crystal	space group	theory	energy relative to the Cm order [meV/atom]
Ag₂CdGeSSe₃	Aem2, #39	HSE06 hybrid DFT	0.620
Cu₂CdSnSeTe₃	Aem2, #39	r2SCAN meta-GGA	1.664